[r²SCAN+rVV10] HgCaO2 [#166]: unit-cell volume (hexagonal axes) = 203.5 Å³, number of atoms in the cell = 12
[DFT-r2SCAN] PtCoRuV [#2]: unit-cell volume (Z = 1) = 51.36 Å³, volume per atom = 12.84 Å³
[DFT-HSE06] In4SeS [#38]: unit-cell volume = 312.9 Å³, number of formula units Z = 2
[DFT-PBEsol] NaAs3 [#166]: unit-cell volume (hexagonal axes) = 397.9 Å³, number of formula units Z = 3